{"compound": "PdCu2Be3", "space_group": "P-3m1", "system": "(10-12) surface", "method": "r2SCAN", "surface energy γ [J/m²]": 1.81}
{"compound": "AsCd2Ge2P3", "space_group": "C2, monoclinic", "system": "(3 1 0) facet", "method": "r2SCAN", "remark": "may be polar", "surface energy γ [J/m²]": 0.77}